Calculations on Ba₂Sr₃Si₇ (barium strontium silicide) in P6̄2m with DFT (r2SCAN) yield an interband part of Im ε(ω) at a photon energy of 3 eV of 19 and an interband part of Im ε(ω) at a photon energy of 5 eV of 8.0.

With r2SCAN+rVV10, we obtain for AsBrCdZn in R3m an interband part of Im ε(ω) at a photon energy of 0.5 eV of 1.1, an interband part of Im ε(ω) at a photon energy of 0.75 eV of 0.67, an interband part of Im ε(ω) at a photon energy of 1 eV of 0.48, an interband part of Im ε(ω) at a photon energy of 1.25 eV of 0.39, an interband part of Im ε(ω) at a photon energy of 1.5 eV of 0.31 and an interband part of Im ε(ω) at a photon energy of 2 eV of 2.0.

With r2SCAN+rVV10, we obtain for BaCaRhGa intermetallic in R3m an interband part of Im ε(ω) at a photon energy of 3 eV of 5.8 and an interband part of Im ε(ω) at a photon energy of 5 eV of 2.6.

Calculations on ScPtZn₁₁ intermetallic in C2/m with DFT (r2SCAN) yield an interband part of Im ε(ω) at a photon energy of 3 eV of 21 and an interband part of Im ε(ω) at a photon energy of 5 eV of 5.3.